r2SCAN run on Sc2MgHf in P-6m2 finished: share of the equilibrium shape on its main form of face = 32 %, elongation of the equilibrium shape = 1.1
r2SCAN run on L10 iron palladium finished: log moment slope with log volume = 0.30, hydrostatic bulk modulus = 179 GPa
HISS run on delafossite PdCoO2 in R-3m, at 2.5 GPa finished: density of states within about 0.2 eV of the Fermi level = 0.067 states/eV per atom
r2SCAN run on Fr2Ga2Bi2O in C2/m finished: lowest optical phonon at the zone centre (negative if imaginary) = 36.12 cm⁻¹
r2SCAN run on cadmium pyroborate in P-1 finished: bulk over shear modulus = 3.34, longitudinal sound speed = 5.48 km/s, transverse sound speed = 2.53 km/s, mean sound speed = 2.85 km/s, Debye temperature = 374 K, minimum lattice thermal conductivity = 1.1 W/(m K)
r2SCAN+rVV10 run on SrSn2Cl6·5H2O in C2/c finished: formation energy = -1.4 eV/atom
PET-OMat-S (machine-learned potential) run on Ti12Cu3Ni in I4/mmm finished: shear modulus (Hill average) = 49.05 GPa, Young's modulus (Hill average) = 129.0 GPa, highest zone-centre vibration of the computed cell = 280.7 cm⁻¹, energy of mixing from Ti3Cu and Ti3Ni in the P4/mmm structure = 8.448 meV/atom, Poisson's ratio (Hill average) = 0.315, longitudinal speed of sound in a polycrystal = 5.774 km/s
r2SCAN run on Zr4IrCu in Cmmm finished: field gradient Vzz (Cu) = -4.11 ×10²¹ V/m², field gradient's asymmetry (Cu) = 0.04, quadrupole coupling size (Cu) = 21.9 MHz, highest NQR line (Cu) = 10.9 MHz
r2SCAN with HSE06 band edges run on VPt on InAlP2(110) (remark: this method failed its lab check) finished: electron barrier = 1.28 eV, hole barrier = 0.96 eV
r2SCAN run on Mg2PdPt5 in Pbam finished: field gradient Vzz (Mg) = 0.10 ×10²¹ V/m², field gradient's asymmetry (Mg) = 0.62, quadrupole coupling size (Mg) = 0.499 MHz, highest NQR line (Mg) = 0.141 MHz, field gradient Vzz (Pd) = -3.81 ×10²¹ V/m², field gradient's asymmetry (Pd) = 0.16
r2SCAN with HSE06 band edges run on La4Si2O7Se3 in I41/amd, zirconium-for-lanthanum substitution (ZrLa), Wyckoff site 16h, x = 0, y = 0.01, z = 0.33 finished: zero phonon line (hole capture at charge 0) = 2.21 eV, relaxation energy (hole capture at charge 0) = 0.62 eV, mean phonon energy (hole capture at charge 0) = 45 meV, lower bound on the Huang Rhys factor (hole capture at charge 0) = 14.0, emission peak if radiative (hole capture at charge 0) = 1.59 eV
r2SCAN+U run on yavapaiite (potassium iron(III) sulfate) finished: field gradient Vzz (S) = -2.94 ×10²¹ V/m², field gradient's asymmetry (S) = 0.20, quadrupole coupling size (S) = 4.94 MHz, highest NQR line (S) = 2.48 MHz
r2SCAN run on TaNbMo4 in Cmmm finished: unscreened plasma energy of free electrons = 6.97 eV, least unscreened plasma energy over polarisations = 6.55 eV, lowest plasmon = 11.00 eV, plasmonic quality −ε1/ε2 at 633 nm = 0.01, sunlight absorbed by an opaque piece = 35 %, daylight through a 10 nm film = 17 %
r2SCAN run on HfTiMoPd in P4mm finished: bulk modulus = 167 GPa
r2SCAN+rVV10 run on Ba2ZnBi5 in I4mm finished: field gradient Vzz (Ba) = 4.54 ×10²¹ V/m², field gradient's asymmetry (Ba) = 0.27, quadrupole coupling size (Ba) = 25.9 MHz, highest NQR line (Ba) = 13.1 MHz, field gradient Vzz (Zn) = 6.39 ×10²¹ V/m², field gradient's asymmetry (Zn) = 0.00
r2SCAN+rVV10 run on Sr2GaBiAs in P21/m finished: states at Fermi level with spin-orbit coupling = 0.43 per eV per atom
r2SCAN run on half-Heusler TiFeSb finished: density = 6.94 g/cm³, energy above competing phases = 22 meV/atom, cohesive energy = 4.32 eV/atom, states at Fermi level = 0.40 per eV per atom
r2SCAN run on SrAuGa in Imm2 finished: formation energy = -0.7 eV/atom
r2SCAN run on Pd32N in P-43m, spin-paired calculation finished: volume = 15 Å³/atom
HSE06 run on KPdPaS3 in Cmcm finished: calculated band gap = 1.6 eV
r2SCAN run on LaCuGe2 in Cmcm finished: states at the Fermi level = 0.27 per eV per atom
SOGGA run on CsTlLi2Br4 in I-42m (remark: without LO-TO splitting) finished: highest zone-center phonon = 260 cm-1
r2SCAN+rVV10 run on tetragonal KN3(112)/orthorhombic GeS(100) finished: work of separation = 0.29 J/m², shortest distance across = 2.50 Å, interface dipole = -0.38 eV
r2SCAN run on Pd5ZnAl6 in P2/m finished: formation energy = -0.7 eV/atom